## Ta-Ru-Al compound Ta$_4$Ru$_5$Al in P4/mmm
r²SCAN results
remark: metallic, and in good metals electrons carry most of the heat
bulk modulus divided by modulus of rigidity: 2.75
longitudinal wave speed c$_L$: 5.30 km s⁻¹
speed of sound (transverse waves): 2.62 km s⁻¹
average sound velocity: 2.94 km s⁻¹
Θ$_D$: 353 K
minimum lattice contribution to the thermal conductivity: 0.95 W/m-K

## C$_{15}$H$_{14}$N$_2$O in P-1
r2SCAN+rVV10 results
energy above the convex hull: 150 meV atom⁻¹
cohesive energy per atom: 5.13 eV/atom
theoretical density: 1.39 g/cm³

## Fe-Ni compound FeNi$_2$ in Cmcm
r²SCAN results
electric field gradient V$_{zz}$ at Fe: 1.00 ×10²¹ V/m²
(V$_{xx}$ − V$_{yy}$)/V$_{zz}$ at the Fe site: 0.34

## zirconium ruthenium carbide ZrRu$_3$C in Pm-3m
r²SCAN results
4d orbital population per Zr atom (occupied states): 2.7
E$_F$-referenced center of mass of the occupied Zr 4d partial DOS: -2.98 eV
4d orbital population per Ru atom (occupied states): 7.1
E$_F$-referenced center of mass of the occupied Ru 4d partial DOS: -2.93 eV
2p orbital population per C atom (occupied states): 3.1
E$_F$-referenced center of mass of the occupied C 2p partial DOS: -6.01 eV

## Li$_4$OI$_2$ in I4/mmm
MS-PBEl results
remark: doubtful: it relaxed to a cell whose proportions differ from the given one's by over 8%
ΔE$_f$: -1.5 eV/atom

## beryllium gallium fluoride BeGaF$_5$ in C2/c
r²SCAN results
absolute value of eQV_zz/h at the gallium nucleus: 4.27 MHz
max. NQR freq. (Ga): 2.30 MHz

## SnAg$_2$Te$_2$Se in Cmc2$_1$
r²SCAN results
κ$_{ph}$,a (300 K, r2SCAN BTE): 0.63 W/m-K
phonon thermal conductivity along b at 300 K from r²SCAN Boltzmann transport calculations: 0.61 W/m-K
c-axis phonon thermal conductivity κ$_{ph}$ at T = 300 K (Boltzmann transport equation, r²SCAN meta-GGA): 0.69 W/m-K
phonon mean free path at which the normalized cumulative κ$_L$ reaches 0.5 (BTE with r2SCAN, T = 300 K): 37.8 nm
Tr(κ$_L$)/3 of the isotopically pure material at 300 K (BTE, r2SCAN functional): 0.65 W/m-K
4ph scattering rate Γ$_{4ph}$ normalised by the total rate for heat-carrying modes at 300 K (BTE with r2SCAN force constants): 29.9 %

## Sc-Au-Ag compound Sc$_2$AuAg$_3$ in P4mm
GGA-PBEsol results
frequency of the lowest Γ-point optical mode (negative values denote imaginary frequencies): 79.05 cm^-1

## rubidium silver zinc fluoride RbAg$_2$ZnF$_5$ in Immm
r²SCAN results
energy above the convex hull: 39 meV atom⁻¹
cohesive energy per atom: 3.41 eV/atom
theoretical density: 5.62 g/cm³

## calcium iridium antimonide Ca$_2$IrSb$_2$ in C2/m
r2SCAN+rVV10 results
optical dielectric constant (real part, 633 nm): 5.3
optical dielectric constant (imaginary part, 633 nm): 10

## Fm-3m BaF2(111) on Fm-3m SnTe(111)
r2SCAN+rVV10 with HSE06 band edges results
E$_v$(BaF$_2$) - E$_v$(SnTe): -5.25 eV
E$_c$(BaF$_2$) - E$_c$(SnTe): 3.33 eV

## niobium indium gallium carbide Nb$_4$InGaC$_2$ in P-6m2
MACE-MPA-0 (machine-learned potential) results
frequency of the lowest Γ-point optical mode (negative values denote imaginary frequencies): 68.48 cm^-1